monoclinic Na2LaBiSe2S2 (space group P2/m, #10) by hybrid DFT (HSE06) (remark: doubtful: it includes the strain energy of another functional's geometry) → energy relative to the composition-weighted average of Na2LaBiS4 and Na2LaBiSe4 in their P2/m forms 21.40 meV atom⁻¹